Compound  Space group  System  Functional  Remark  Heat of solution ΔH_sol from the pure element [eV]
D03 CoFe3  Fm-3m  dilute Sn solute  DFT (r2SCAN)  it replaces Co; with a chemical potential of -0.46 eV for the replaced atom  0.77